Within PET-OMat-S+D3(BJ) (machine-learned potential), K2NaNb3S9 in P3m1, trigonal (remark: doubtful: the cell and its end members may not have kept one structure) is found to have an energy of mixing from KNbS3 and NaNbS3 in the R3m structure of 0.520 meV/atom.